Within r2SCAN, SrCu2BS4 (space group I-42m) is found to have a states at the Fermi level of 0.45 per eV per atom.